DFT results

When CuF₆Os [R3̄, #148] is calculated with r2SCAN meta-GGA, the largest local moment is 1.22 Bohr magnetons, the saturation magnetisation μ_0M_s is 0.34 T and the energetic preference for ferromagnetism over the lowest-lying alternative ordering is 9 meV per magnetic atom.